Computed values

Q: What does r²SCAN give for a dilute Li impurity in WC-type ruthenium monoboride?
A: The heat of solution of Li is 1.37 eV, the heat of solution of Li at saturation is 1.75 eV and the change of volume by one atom of Li is 3.1 Å³.